## Ta3V3Nb (R-3)
r²SCAN results
cell volume V (hexagonal axes): 673.6 Å³
number of formula units Z: 6
volume per atom: 16.04 Å³

## Hf2AsTe (P6_3/mmc)
r²SCAN results
cell volume V: 175.9 Å³
number of atoms in the cell: 8